Simulation summary

Y2ZrRh3 (P-3m1) by PET-OMat-S (machine-learned potential) => unit cell volume (6 atoms) 116.5 Å³, volume per atom 19.41 Å³
rock-salt SnSe by DFT-r2SCAN => unit cell volume 217.1 Å³, number of atoms in the cell 8
Cd4S3Te (Cm) by DFT-PBEsol => unit cell volume 429.7 Å³, number of formula units Z 2, volume per atom 26.85 Å³
Pd5ZnBi (P4/mmm) by DFT-PBEsol => unit cell volume 116.8 Å³, number of atoms in the cell 7, volume per atom 16.68 Å³
TiTaGe2As2 (P4mm) by DFT-PBEsol => unit cell volume 98.21 Å³, number of atoms in the cell 6
Na3MoO4Cl (P4/nmm) by vdW-DF2 => unit cell volume (Z = 2) 308.7 Å³
Ba6N3H2Cl (P-3m1) by r2SCAN+rVV10 => unit cell volume (12 atoms) 297.1 Å³
MnVAsPb (P3m1) by DFT-PBEsol => unit cell volume 67.80 Å³, number of formula units Z 1